First-principles data

In₂NSr₄ (I4₁/amd), substitutional Hf impurity at the Sr site (13-fold site), 1-in-16 replacement; r2SCAN+SOC; density of states within about 0.4 eV of the Fermi energy 0.323 states/eV per atom
ordered LaPd₂In₀.₅Ga₁.₅ (P4̄m2); r²SCAN; wavelength of the reflectance dip 420 nm; R_min at the reflectivity dip 36 %
ZnIn2Te3S (P1); r2SCAN+rVV10; magnitude of the S quadrupole coupling constant 15.5 MHz; position of the highest-frequency peak in the sulfur NQR spectrum 7.89 MHz
Sc3Rh2Ga (P4/mmm); r²SCAN; Ga 4p electron count per atom (filled states) 2.5; mean energy of the filled gallium 4p states measured from the Fermi level -2.57 eV